DFT results

DFT-LDA run on KNa2Au3SbP (R3m) finished: cell volume V (hexagonal axes) = 552.1 Å³, number of formula units Z = 3
DFT (PBEsol) run on Ni3Si (Fm-3m) finished: cell volume V (Z = 4) = 168.0 Å³